- pilsenite (Bi<sub>4</sub>Te<sub>3</sub>): r²SCAN+D4 ΔE<sub>f</sub> -0.20 eV per atom
- Co2 Eu1 P2 (space group I4/mmm, tetragonal): DFT-r2SCAN atomic volume 15.5 Å³ per atom